{"formula": "cubic ThAu2Tl", "sg": "Fm-3m, No. 225", "xc": "r2SCAN", "crystal density [g/cm^3]": 14.77, "decomposition energy ΔEd (compound minus competing phases) [meV per atom]": 20, "cohesive energy [eV atom⁻¹]": 4.28, "electronic DOS g(EF) [per eV per atom]": 0.45}
{"formula": "rhombohedral Bi8S3", "sg": "R-3m, No. 166", "xc": "r2SCAN+rVV10", "crystal density [g/cm^3]": 8.67, "decomposition energy ΔEd (compound minus competing phases) [meV per atom]": 36, "cohesive energy [eV atom⁻¹]": 2.86, "electronic DOS g(EF) [per eV per atom]": 0.06}
{"formula": "fcc Ca", "xc": "r2SCAN", "crystal density [g/cm^3]": 1.54, "decomposition energy ΔEd (compound minus competing phases) [meV per atom]": 1, "electronic DOS g(EF) [per eV per atom]": 1.24, "experiment": "density 1.54 g/cm³ (cubic)"}
{"formula": "cubic Ac2PtSi", "sg": "Fm-3m, No. 225", "xc": "r2SCAN", "crystal density [g/cm^3]": 10.00, "cohesive energy [eV atom⁻¹]": 5.12, "electronic DOS g(EF) [per eV per atom]": 0.022}
{"formula": "rhombohedral Mo3S3Br", "sg": "R-3, No. 148", "xc": "r2SCAN", "crystal density [g/cm^3]": 5.53, "cohesive energy [eV atom⁻¹]": 4.68, "electronic DOS g(EF) [per eV per atom]": 0.635}
{"formula": "tetragonal YNi4B4", "sg": "P42/n, No. 86", "xc": "r2SCAN", "crystal density [g/cm^3]": 6.53, "cohesive energy [eV atom⁻¹]": 5.72, "electronic DOS g(EF) [per eV per atom]": 0.398}
{"formula": "GdReO4Br2", "sg": "I-4m2", "xc": "r2SCAN+rVV10", "crystal density [g/cm^3]": 5.21, "cohesive energy [eV atom⁻¹]": 5.47}
{"formula": "Sc3TcPt2Sb3", "sg": "Imm2", "xc": "r2SCAN+rVV10", "crystal density [g/cm^3]": 8.56, "cohesive energy [eV atom⁻¹]": 5.36, "electronic DOS g(EF) [per eV per atom]": 0.723}
{"formula": "CsTl2Cl3", "sg": "P-3m1", "xc": "r2SCAN", "crystal density [g/cm^3]": 5.72, "decomposition energy ΔEd (compound minus competing phases) [meV per atom]": 9, "cohesive energy [eV atom⁻¹]": 2.98}
{"formula": "tetragonal ZnMnF4", "sg": "P-4m2, No. 115", "xc": "r2SCAN+U", "crystal density [g/cm^3]": 4.74}
{"formula": "CsCr2NS2", "sg": "P4/mmm", "xc": "PBE", "crystal density [g/cm^3]": 4.57, "decomposition energy ΔEd (compound minus competing phases) [meV per atom]": 43, "cohesive energy [eV atom⁻¹]": 4.12, "electronic DOS g(EF) [per eV per atom]": 0.38}
{"formula": "InCl", "sg": "P63/mmc", "xc": "PBE", "crystal density [g/cm^3]": 3.02, "decomposition energy ΔEd (compound minus competing phases) [meV per atom]": 57, "cohesive energy [eV atom⁻¹]": 2.68, "experiment": "InCl (P213): cohesive energy 2.95 eV per atom; InCl (phase not stated): density 4.19 g/cm³ (cubic)"}
{"formula": "Na2LaAcS4", "sg": "R-3m", "xc": "r2SCAN+rVV10", "crystal density [g/cm^3]": 4.31, "decomposition energy ΔEd (compound minus competing phases) [meV per atom]": 7, "cohesive energy [eV atom⁻¹]": 4.94}
{"formula": "orthorhombic TlGaSb2O8", "sg": "Imm2, No. 44", "xc": "r2SCAN+rVV10", "crystal density [g/cm^3]": 7.58, "cohesive energy [eV atom⁻¹]": 4.33}
{"formula": "cubic V2MoFe2Be18", "sg": "Fd-3m, No. 227", "xc": "r2SCAN", "crystal density [g/cm^3]": 3.60, "decomposition energy ΔEd (compound minus competing phases) [meV per atom]": 183, "cohesive energy [eV atom⁻¹]": 4.05, "electronic DOS g(EF) [per eV per atom]": 0.31}
{"formula": "ScGaAl2N4", "sg": "R3m", "xc": "PBEsol", "crystal density [g/cm^3]": 5.020, "mean nearest-neighbour distance [Å]": 2.082, "lattice constant a [Å]": 2.980, "lattice parameter c [Å]": 29.00, "average distance from the Ga site to its 6 nearest neighbors [Å]": 2.109}
{"formula": "hexagonal YScSe2", "sg": "P63/mmc, No. 194", "xc": "r2SCAN", "crystal density [g/cm^3]": 5.37, "decomposition energy ΔEd (compound minus competing phases) [meV per atom]": 39, "cohesive energy [eV atom⁻¹]": 5.18, "electronic DOS g(EF) [per eV per atom]": 0.47}
{"formula": "cubic HfFeRu2", "sg": "Fm-3m, No. 225", "xc": "r2SCAN", "crystal density [g/cm^3]": 12.04, "decomposition energy ΔEd (compound minus competing phases) [meV per atom]": 83, "cohesive energy [eV atom⁻¹]": 6.25, "electronic DOS g(EF) [per eV per atom]": 0.66}
{"formula": "SrAg4Cd2", "sg": "I4/mmm", "xc": "r2SCAN", "crystal density [g/cm^3]": 8.27, "decomposition energy ΔEd (compound minus competing phases) [meV per atom]": -11, "electronic DOS g(EF) [per eV per atom]": 0.34}
{"formula": "hexagonal Sr2Cu2I", "sg": "P-6m2, No. 187", "xc": "r2SCAN", "crystal density [g/cm^3]": 4.88, "decomposition energy ΔEd (compound minus competing phases) [meV per atom]": -32, "cohesive energy [eV atom⁻¹]": 3.20, "electronic DOS g(EF) [per eV per atom]": 0.44}
{"formula": "Li2SrTa2O7", "sg": "I4/mmm", "xc": "r2SCAN", "crystal density [g/cm^3]": 6.75, "decomposition energy ΔEd (compound minus competing phases) [meV per atom]": -1, "cohesive energy [eV atom⁻¹]": 6.44}
{"formula": "rhombohedral SbOCl9", "sg": "R3, No. 146", "xc": "r2SCAN+D4", "crystal density [g/cm^3]": 2.59, "decomposition energy ΔEd (compound minus competing phases) [meV per atom]": 166}
{"formula": "cubic CsCrCl3", "sg": "Pm-3m, No. 221", "xc": "r2SCAN+U+rVV10", "crystal density [g/cm^3]": 3.84, "decomposition energy ΔEd (compound minus competing phases) [meV per atom]": 16, "electronic DOS g(EF) [per eV per atom]": 0.18}
{"formula": "hexagonal Na2O", "sg": "P-62m, No. 189", "xc": "r2SCAN", "crystal density [g/cm^3]": 2.70, "decomposition energy ΔEd (compound minus competing phases) [meV per atom]": 73, "cohesive energy [eV atom⁻¹]": 2.95, "experiment": "Na2O (Fm-3m): density 2.36 g/cm³, cohesive energy 3.03 eV per atom (heats of formation)"}
{"formula": "tetragonal Y2MgNi2", "sg": "P4/mbm, No. 127", "xc": "r2SCAN+rVV10", "crystal density [g/cm^3]": 5.31, "decomposition energy ΔEd (compound minus competing phases) [meV per atom]": 7, "cohesive energy [eV atom⁻¹]": 4.37, "electronic DOS g(EF) [per eV per atom]": 0.70}
{"formula": "BaLu2S4", "sg": "Cmcm", "xc": "r2SCAN", "crystal density [g/cm^3]": 5.92, "cohesive energy [eV atom⁻¹]": 5.61, "experiment": "BaLu2S4 (CaFe2O4 type, Pnma): density 5.99 g/cm³ (X-ray density)"}
{"formula": "Zn2Be5Se2I10", "sg": "P1", "xc": "r2SCAN", "crystal density [g/cm^3]": 4.66, "decomposition energy ΔEd (compound minus competing phases) [meV per atom]": 47, "cohesive energy [eV atom⁻¹]": 2.77}
{"formula": "orthorhombic Th2NiTe", "sg": "Pnma, No. 62", "xc": "PBE", "crystal density [g/cm^3]": 10.48, "decomposition energy ΔEd (compound minus competing phases) [meV per atom]": 51, "cohesive energy [eV atom⁻¹]": 5.65, "electronic DOS g(EF) [per eV per atom]": 0.83}
{"formula": "tetragonal EuIr2B2", "sg": "I4/mmm, No. 139", "xc": "PBE", "crystal density [g/cm^3]": 11.95, "decomposition energy ΔEd (compound minus competing phases) [meV per atom]": 99, "cohesive energy [eV atom⁻¹]": 6.42, "electronic DOS g(EF) [per eV per atom]": 0.44}
{"formula": "tetragonal TiVCo4Si2", "sg": "P4/mmm, No. 123", "xc": "r2SCAN", "crystal density [g/cm^3]": 7.10, "decomposition energy ΔEd (compound minus competing phases) [meV per atom]": -2, "cohesive energy [eV atom⁻¹]": 5.28, "electronic DOS g(EF) [per eV per atom]": 0.30}
{"formula": "rhombohedral CsNaBC3", "sg": "R-3m, No. 166", "xc": "r2SCAN+rVV10", "crystal density [g/cm^3]": 1.78, "cohesive energy [eV atom⁻¹]": 5.19, "electronic DOS g(EF) [per eV per atom]": 0.47}
{"formula": "hexagonal Al4SiC4", "xc": "PBE", "crystal density [g/cm^3]": 2.97, "decomposition energy ΔEd (compound minus competing phases) [meV per atom]": 139, "cohesive energy [eV atom⁻¹]": 5.50, "experiment": "density 3.03 g/cm³ (hexagonal)"}